Simulation summary

1. In₈Al₄P₆Sb₃As₃ (space group Cm): DFT-PBEsol energy of mixing from In4Al2P3As3 and In4Al2P3Sb3 in the P3m1 structure 3.576 meV/atom